## monoclinic ZrTi2Ni2Pd2As4 (#6)
HSE06 + SOC results
intrinsic conductivity per relaxation time σ/τ at 300 K along the least conductive axis: 8.2 ×10¹⁸ per Ω m s
intrinsic conductivity per relaxation time σ/τ at 600 K along the least conductive axis: 9.4 ×10¹⁸ per Ω m s
intrinsic conductivity per relaxation time σ/τ at 900 K along the least conductive axis: 11 ×10¹⁸ per Ω m s

## SrCa3Se4 (Cmmm)
r²SCAN results
r2SCAN Eg w/o SOC: 2.51 eV

## triclinic C9H21P (#2)
r²SCAN+rVV10 results
energy above hull (E_hull): 45 meV atom⁻¹
energy of cohesion: 4.11 eV per atom
volumetric mass density: 1.08 g/cm³

## rhombohedral CuNiF6 (#148)
r²SCAN+U results
magnitude of e²qQ/h at the Ni site: 61.2 MHz
position of the highest-frequency peak in the nickel NQR spectrum: 30.6 MHz
principal EFG component Vzz at the F site: 18.0 ×10²¹ V/m²
(Vxx − Vyy)/Vzz at the F site: 0.18